DFT results

We ran r²SCAN+rVV10 on monoclinic PaNiCsTe3 in P21/m and found that its local magnetic moment on Ni is -0.19 μB and its local magnetic moment on Pa is 0.27 μB.
When monoclinic PdCsP4O12 in P21 is calculated with r²SCAN, the local magnetic moment on Pd is 0.62 μB.